When CoNi2RuCu3 (space group Imm2) is calculated with r²SCAN, the cell volume V (14 atoms) is 161.5 Å³.

We ran r2SCANh on Nb₂Bi₃LaSrO₁₁Te (space group P2₁, monoclinic) and found that its volume of the conventional unit cell is 584.1 Å³ and its number of formula units Z is 2.

When CdAg₂GeS₂Se₂ (space group Fmm2, orthorhombic) is calculated with MACE-MPA-0+D3(BJ) (machine-learned potential), the unit-cell volume is 782.2 Å³ and the number of atoms in the cell is 32.

We ran GGA-PBEsol on Ta₅TiGe₃ (space group R3, rhombohedral) and found that its cell volume (hexagonal axes) is 473.0 Å³ and its number of atoms in the cell is 27.